CuLaAs (P63/mmc) / GGA-PBE / cell volume per atom: 22 Å³ per atom